First-principles data

optB88-vdW run on filled skutterudite LaFe4Sb12 finished: spin moment of Fe = 0.32 μB
MS2 run on Fe2SiO4 in Pnma, orthorhombic finished: spin moment of Fe = 0.00 μB; vs expt.: ordered moment 3.9 μB (olivine, for Fe, Fe II site, neutron diffraction)
AM05 run on theta-Fe4Al13 in C2/m, monoclinic finished: spin moment of Fe = 0.00 μB
PBE0 run on Fe2MnGa in Fm-3m, cubic finished: spin moment of Fe = 3.12 μB, spin moment of Mn = 4.05 μB